rock-salt GeS; r²SCAN; cell volume: 155.8 Å³; number of atoms in the cell: 8; volume per atom: 19.47 Å³
In₃Ti in I4/mmm, tetragonal; r²SCAN; volume of the conventional unit cell: 168.1 Å³; number of formula units Z: 2; volume per atom: 21.01 Å³
ScHfC₂N₅ in P2₁/m, monoclinic; r2SCAN+rVV10; unit cell volume (Z = 2): 219.4 Å³; volume per atom: 12.19 Å³
WTa₂HfC₄ in Pmm2, orthorhombic; GGA-PBEsol; unit cell volume (8 atoms): 88.05 Å³
stannite SnZnAg₂S₄; SCAN; unit cell volume: 363.3 Å³; number of atoms in the cell: 16
Ni₂Zr₄N in Fd3̄m, cubic; GGA-PBEsol; cell volume: 1758 Å³; number of atoms in the cell: 112; volume per atom: 15.70 Å³
B1 KF; GGA-PBE; conventional cell volume: 158.9 Å³; number of atoms in the cell: 8; volume per atom: 19.87 Å³
CrFCl2 in Immm; r2SCAN+rVV10; conventional cell volume (Z = 2): 149.1 Å³